Calculated properties

Ti2V4O9 (P-3c1) | r²SCAN | net moment per formula unit: 0.00 μB
monoclinic Na5VO5 (C2/c) | PBE+U | net magnetisation per formula unit: 0.00 Bohr magnetons
Cs2NaHoI6 (I4/m) | r2SCAN+rVV10 (remark: 4f moments left out) | magnetic moment: 0.00 μB per formula unit
GdAlTiO5 (P-1) | r2SCAN+U (remark: the magnetic order is undecided) | magnetic moment: 0.00 μB/formula unit
tetragonal Ta4CrMn3 (P4/mmm) | vdW-DF-C09 | magnetic moment: 0.00 μB/formula unit
BaMg3Hg2 (P6/mmm) | GGA-PBEsol | net moment: 0.00 μB/formula unit
monoclinic Y2GeO5 (yttrium oxyorthogermanate) (C2/c) | r2SCAN+rVV10 | total magnetic moment: 0.00 μB per formula unit
YMnAsO (P4/nmm) | r²SCAN | net moment per formula unit: 0.00 μB
orthorhombic TiFeGe (Amm2) | r²SCAN | total magnetization: 0.00 μB per formula unit
monoclinic Cu3O2F2 (P21/c) | GGA-PBEsol (remark: doubtful: two programs disagree under PBEsol; other calculations of this phase find no net moment) | net moment: 0.91 μB/formula unit
tetragonal Li2PdAg2 (I4/mmm) | r²SCAN | net magnetisation per formula unit: 0.00 Bohr magnetons
MgMn2Zn3Se6 (P-62m) | DFT-LDA (remark: another spin order may be lower) | net magnetic moment: 9.94 μB per formula unit